DFT results

formula; space group; case; theory; result
Ni2Mn2GeSi; No. 26; -; r2SCAN + spin-orbit coupling; μ₀M_spin 0.97 T
MnTi3P6O24; No. 146; -; r2SCAN+U; "ρλ along the worst axis 329 ×10⁻¹⁶ Ω m²; degree of spin polarization of the current -99 %"
Mn4Sb2O9; No. 158; -; r2SCAN+U; "maximum local magnetic moment 4.24 μB; μ_0M_s 0.00 T; ferromagnetic stabilization energy relative to the lowest competing magnetic order -33 meV per magnetic atom"
Cs2ScI5; P4/mmm; -; PET-OMAD-S (machine-learned potential); "Voigt–Reuss–Hill shear modulus 3.86 GPa; E_Hill 10.15 GPa; C11 18.37 GPa; C12 1.28 GPa; C13 3.34 GPa; C33 33.71 GPa"
Zn2Au3Zr; No. 164; -; r²SCAN; "Au–Zn nearest-neighbor distance 2.61 angstrom; Zr–Au nearest-neighbor distance 2.84 angstrom"
InNi2Ca2; No. 71; -; r²SCAN; ρλ along the worst axis 18.9 ×10⁻¹⁶ Ω m²
PdY2; No. 62; -; r²SCAN; "plasma energy 2.43 eV; r.m.s. Fermi speed 2.31 ×10⁵ m/s; figure of merit ρ_0λ 20.7 ×10⁻¹⁶ Ω m²; ω_p,min 1.73 eV; plasma frequency along the direction where it is highest 3.12 eV; product of bulk resistivity and mean free path (ρ_0λ) along the optimal axis 13.2 ×10⁻¹⁶ Ω m²"
RbBO2; R-3c; -; r²SCAN; "pressure coefficient of the band gap dE_g/dP 148 meV/GPa; computed bandgap volume deformation potential α_V -4.22 eV; computed volume deformation potential of the minimum direct band gap -4.22 eV; B 28.5 GPa"
Pt2MnSr2; No. 71; -; r²SCAN; magnitude of the Mn spin magnetic moment with spin-orbit coupling 4.11 μB
Pm-3m LaPb3(100) on R-3c Al2O3(01-12); -; -; r2SCAN+rVV10; "shortest interatomic distance across the interface 2.59 angstrom; interface dipole potential 0.17 eV"
Al2PtBr8; No. 12; -; r2SCAN+rVV10; "electron density-of-states effective mass 10 m₀; effective density of states at the conduction band edge at room temperature 8.4e+20 cm⁻³; energy difference between the first and second conduction bands 2.42 eV; hole eff. mass 9.4 m₀; density-of-states mass m_d* for holes 11 m₀; N_V (300 K) 9.7e+20 cm⁻³"
TiLa2CaO6; No. 14; at 300 K; r²SCAN; "lattice component of thermal conductivity (κ_l) 2.9 W/mK; lattice thermal conductivity κ_l in the absence of isotopic disorder 2.9 W/mK; phonon thermal conductivity for a grain size of 100 nm 2.1 W/mK; lattice component of thermal diffusivity 1.1 mm²/s; constant-volume heat capacity 2.49 MJ/(m³ K); heat-capacity-weighted anharmonic phonon linewidth as a percentage of frequency 3.9"
Ni5Ti; No. 65; -; HSE06; Debye temperature from elastic wave velocities 480.9 K
UPb3Tl2S6; No. 12; -; r2SCAN+rVV10; energy separation to the next valence band of the same spin 0.00 eV
AsP3Te6; No. 8; -; rVV10; V/N 28.8 Å3/atom
ZrNaCs2I6; No. 12; -; r2SCAN+rVV10; "effective mass of holes at 19° to the ab-plane normal 1.6 m₀; hole effective mass along b 2.5 m₀"
GaMnBaF7; No. 15; at 300 K; r2SCAN+U; "median heat-carrier MFP 8.0 nm; median group speed of heat-conducting phonon modes 2.0 km s⁻¹; thermal-conductivity-weighted median phonon lifetime 3.3 ps"
Fe3TeO8; No. 3; -; r2SCAN+U; "iron 3d occupation number per atom 5.6; occupied Fe 3d band centre relative to the VBM -5.65 eV; tellurium 5s occupation number per atom 0.7; occupied Te 5s band centre relative to the VBM -10.11 eV; tellurium 5p occupation number per atom 1.2; occupied Te 5p band centre relative to the VBM -5.91 eV"
NASICON-type TlTi2P3O12; -; -; r²SCAN; "C11 180 GPa; C12 74.2 GPa; C13 110 GPa; C33 244 GPa; C44 84.0 GPa; C14 -11.5 GPa"
Pd2SrBa; No. 38; -; r²SCAN; "mean Bader effective charge Q_B of Ba 1.12 e; mean Bader effective charge Q_B of Sr 1.31 e; mean Bader effective charge Q_B of Pd -1.22 e"
Hg3O6S; No. 152; -; r2SCAN+rVV10; "electron density-of-states effective mass 0.36 m₀; effective density of states at the conduction band edge at room temperature 5.4e+18 cm⁻³; energy difference between the first and second conduction bands 1.40 eV; hole eff. mass 2.2 m₀; density-of-states mass m_d* for holes 4.2 m₀; N_V (300 K) 2.2e+20 cm⁻³"
YUB8; Cmmm; -; r²SCAN; bulk modulus B_0 187 GPa
C12H16Cu3N16O2; C2/m; -; r2SCAN+rVV10; C46 1.7 GPa
Cu2Co(AsO4)2; P-1; -; r2SCAN+U shifted to the HSE06 gap; "n(0) 1.90; optical dielectric constant 3.60; real refractive index (589 nm) 1.95; optical anisotropy Δn in the long-wavelength limit 0.151; optical anisotropy Δn (589 nm) 0.187; Abbe number 22"
Zn2SnS4; I-42m; -; HSE06; enthalpy of formation -0.71 eV per atom
FeCo6; R-3; -; r2SCAN + spin-orbit coupling; μ₀M_spin 2.16 T
Al2In2Sr; No. 139; -; r²SCAN; "indium 5s occupation number per atom 1.1; mean energy of the filled indium 5s states measured from the Fermi level -6.54 eV; indium 5p occupation number per atom 2.6; mean energy of the filled indium 5p states measured from the Fermi level -3.03 eV; aluminum 3p occupation number per atom 2.1; mean energy of the filled aluminum 3p states measured from the Fermi level -3.49 eV"
Rh5Ir6Zn; Immm; -; r²SCAN; "CIE 1976 lightness 91; a* coordinate in CIELAB color space 0.00; yellowness (b*) 2; CIELAB chroma 2"
TaBaKO4; No. 107; -; r2SCAN shifted to the HSE06 gap; "ordinary-ray index of refraction at a wavelength of 589 nm 1.98; refractive index at 589 nm for light polarized along c 2.05"
In5Au2Y4; No. 10; -; r²SCAN; Fermi-level density of states 0.56 per eV per atom
Ni3Si; No. 221; +3.6% shear strain between [110] and [001]; PBEsol; "near-Fermi-level density of states (DOS, window half-width ≈ 0.2 eV) 0.552 states/eV per atom; mean Fermi speed 1.511 10⁵ m/s; E_strained − E_unstrained 6.232 meV per atom; tangential stress 5.328 GPa"
Hg3H2As2O8; C2/c; -; r2SCAN+rVV10; "average atomic basin volume of mercury from Bader analysis 21.4 Å3; average atomic basin volume of hydrogen from Bader analysis 1.2 Å3; average atomic basin volume of arsenic from Bader analysis 7.8 Å3; average atomic basin volume of oxygen from Bader analysis 14.6 Å3"